{"formula": "hexagonal Mg2Ru", "sg": "P-62m", "xc": "r2SCAN meta-GGA", "cell volume V (9 atoms) [Å³]": 151.2, "volume per atom [Å³]": 16.80}
{"formula": "monoclinic AsFe2Ni8", "sg": "C2/m", "xc": "r2SCAN meta-GGA", "cell volume V (22 atoms) [Å³]": 243.8}
{"formula": "Cs2LuAgF6", "sg": "Fm-3m", "xc": "SevenNet-0 (machine-learned potential)", "cell volume V (40 atoms) [Å³]": 802.0}
{"formula": "rhombohedral Pt7Ta6", "sg": "R-3m", "xc": "DFT (PBEsol)", "cell volume V (hexagonal axes, Z = 3) [Å³]": 636.2}
{"formula": "Bi2MnF11", "sg": "C2/c", "xc": "r²SCAN+U", "cell volume V (Z = 4) [Å³]": 821.0, "volume per atom [Å³]": 14.66}
{"formula": "Cd2HgZnTe4", "sg": "Pmm2", "xc": "B1WC", "cell volume V [Å³]": 258.5, "number of formula units Z": 1}
{"formula": "monoclinic In4LaO12Y3", "sg": "Pm", "xc": "DFT (PBEsol)", "cell volume V (Z = 1) [Å³]": 262.0}
{"formula": "hexagonal BCo4Dy", "sg": "P6/mmm", "xc": "DFT (PBE)", "cell volume V [Å³]": 148.0, "number of formula units Z": 2, "volume per atom [Å³]": 12.33}
{"formula": "monoclinic Ga2S2SeTeTl2", "sg": "Pm", "xc": "PBEsol0", "cell volume V [Å³]": 201.1, "number of formula units Z": 1}
{"formula": "trigonal MoN2Nb", "sg": "P-3m1", "xc": "PET-OMat-S (machine-learned potential)", "cell volume V (Z = 1) [Å³]": 42.25, "volume per atom [Å³]": 10.56}
{"formula": "chalcopyrite copper indium sulfide", "xc": "r2SCAN meta-GGA", "cell volume V (16 atoms) [Å³]": 339.4}
{"formula": "Na2PdBr6", "sg": "P-31m", "xc": "r²SCAN+rVV10", "cell volume V [Å³]": 245.5, "number of formula units Z": 1}